DFT results

At the r²SCAN level, CuRhMg in Imma, #74 shows a free-carrier plasma frequency of 4.89 eV, a square root of the mean-square Fermi velocity of 4.41 ×10⁵ m/s, a ρ0λ product of 9.78 ×10⁻¹⁶ Ω m², a lowest plasma frequency ωp of 4.07 eV, a largest principal plasma frequency of 5.74 eV and a resistivity–mean free path product along the best axis of 7.80 ×10⁻¹⁶ Ω m². At the r²SCAN level, Zn₅Rh₄Mn in C2/m, #12 shows a free-carrier plasma frequency of 3.66 eV, a square root of the mean-square Fermi velocity of 5.73 ×10⁵ m/s, a ρ0λ product of 22.0 ×10⁻¹⁶ Ω m², a lowest plasma frequency ωp of 3.31 eV, a largest principal plasma frequency of 4.06 eV and a resistivity–mean free path product along the best axis of 18.6 ×10⁻¹⁶ Ω m². According to r²SCAN, Ni₃Tb₂B₆ in Cmmm, #65 has a free-carrier plasma frequency of 3.28 eV, a square root of the mean-square Fermi velocity of 3.79 ×10⁵ m/s, a ρ0λ product of 19.0 ×10⁻¹⁶ Ω m², a lowest plasma frequency ωp of 2.72 eV, a largest principal plasma frequency of 3.56 eV and a resistivity–mean free path product along the best axis of 16.3 ×10⁻¹⁶ Ω m². At the r²SCAN+rVV10 level, Bi₃SnLa₈Te₄ in R3̄m, #166 shows a free-carrier plasma frequency of 3.49 eV, a square root of the mean-square Fermi velocity of 6.50 ×10⁵ m/s, a ρ0λ product of 26.7 ×10⁻¹⁶ Ω m², a lowest plasma frequency ωp of 3.46 eV, a largest principal plasma frequency of 3.55 eV and a resistivity–mean free path product along the best axis of 26.2 ×10⁻¹⁶ Ω m². At the r²SCAN level, Ba3Ag2In3 in C2/m shows a free-carrier plasma frequency of 2.99 eV, a square root of the mean-square Fermi velocity of 4.21 ×10⁵ m/s, a ρ0λ product of 25.2 ×10⁻¹⁶ Ω m², a lowest plasma frequency ωp of 2.01 eV, a largest principal plasma frequency of 3.76 eV and a resistivity–mean free path product along the best axis of 16.2 ×10⁻¹⁶ Ω m². According to r²SCAN, MnPdAu2 in P4/mmm has a free-carrier plasma frequency of 4.74 eV, a square root of the mean-square Fermi velocity of 8.12 ×10⁵ m/s, a ρ0λ product of 19.3 ×10⁻¹⁶ Ω m², a lowest plasma frequency ωp of 3.30 eV, a largest principal plasma frequency of 5.31 eV and a resistivity–mean free path product along the best axis of 15.6 ×10⁻¹⁶ Ω m². According to r²SCAN+rVV10, MoTa₄Se₁₀ in Cm, #8 has a free-carrier plasma frequency of 1.18 eV, a square root of the mean-square Fermi velocity of 2.57 ×10⁵ m/s, a ρ0λ product of 102 ×10⁻¹⁶ Ω m², a lowest plasma frequency ωp of 1.05 eV, a largest principal plasma frequency of 1.34 eV and a resistivity–mean free path product along the best axis of 88.1 ×10⁻¹⁶ Ω m². According to r²SCAN, La3Ni in Cmcm has a free-carrier plasma frequency of 2.69 eV, a square root of the mean-square Fermi velocity of 2.55 ×10⁵ m/s, a ρ0λ product of 19.0 ×10⁻¹⁶ Ω m², a lowest plasma frequency ωp of 2.34 eV, a largest principal plasma frequency of 3.11 eV and a resistivity–mean free path product along the best axis of 15.0 ×10⁻¹⁶ Ω m². According to r²SCAN+rVV10, ordered Ba₃SI₁.₅Br₀.₅ in C2/m, #12 has a free-carrier plasma frequency of 2.85 eV, a square root of the mean-square Fermi velocity of 5.00 ×10⁵ m/s, a ρ0λ product of 31.6 ×10⁻¹⁶ Ω m², a lowest plasma frequency ωp of 2.52 eV, a largest principal plasma frequency of 3.04 eV and a resistivity–mean free path product along the best axis of 28.9 ×10⁻¹⁶ Ω m². At the r²SCAN level, Sn₃In in I4/mmm, #139 shows a free-carrier plasma frequency of 9.86 eV, a square root of the mean-square Fermi velocity of 14.5 ×10⁵ m/s, a ρ0λ product of 7.58 ×10⁻¹⁶ Ω m², a lowest plasma frequency ωp of 9.85 eV, a largest principal plasma frequency of 9.87 eV and a resistivity–mean free path product along the best axis of 7.55 ×10⁻¹⁶ Ω m². At the r²SCAN level, Zn₁₅Ni in P6̄m2, #187 shows a free-carrier plasma frequency of 6.72 eV, a square root of the mean-square Fermi velocity of 11.6 ×10⁵ m/s, a ρ0λ product of 13.4 ×10⁻¹⁶ Ω m², a lowest plasma frequency ωp of 6.71 eV, a largest principal plasma frequency of 6.72 eV and a resistivity–mean free path product along the best axis of 13.3 ×10⁻¹⁶ Ω m². According to r²SCAN, Zn₃Fe₁₃ in Amm2, #38 has a free-carrier plasma frequency of 5.24 eV, a square root of the mean-square Fermi velocity of 4.44 ×10⁵ m/s, a ρ0λ product of 11.9 ×10⁻¹⁶ Ω m², a lowest plasma frequency ωp of 5.05 eV, a largest principal plasma frequency of 5.44 eV and a resistivity–mean free path product along the best axis of 10.2 ×10⁻¹⁶ Ω m². At the r²SCAN+rVV10 level, PdSb₄ in P2₁/c, #14 shows a free-carrier plasma frequency of 4.05 eV, a square root of the mean-square Fermi velocity of 6.89 ×10⁵ m/s, a ρ0λ product of 21.8 ×10⁻¹⁶ Ω m², a lowest plasma frequency ωp of 3.48 eV, a largest principal plasma frequency of 4.41 eV and a resistivity–mean free path product along the best axis of 18.5 ×10⁻¹⁶ Ω m². According to r²SCAN, C15 Ir₂Lu has a free-carrier plasma frequency of 2.71 eV, a square root of the mean-square Fermi velocity of 2.90 ×10⁵ m/s and a ρ0λ product of 21.9 ×10⁻¹⁶ Ω m². According to r²SCAN, Ba3Cu2Ga4 in P-6m2 has a free-carrier plasma frequency of 3.18 eV, a square root of the mean-square Fermi velocity of 4.42 ×10⁵ m/s, a ρ0λ product of 25.0 ×10⁻¹⁶ Ω m², a lowest plasma frequency ωp of 1.53 eV, a largest principal plasma frequency of 3.74 eV and a resistivity–mean free path product along the best axis of 18.7 ×10⁻¹⁶ Ω m². At the r²SCAN level, Ba7Au2N2 in C2/m shows a free-carrier plasma frequency of 1.50 eV, a square root of the mean-square Fermi velocity of 2.49 ×10⁵ m/s, a ρ0λ product of 57.3 ×10⁻¹⁶ Ω m², a lowest plasma frequency ωp of 1.32 eV, a largest principal plasma frequency of 1.81 eV and a resistivity–mean free path product along the best axis of 39.9 ×10⁻¹⁶ Ω m².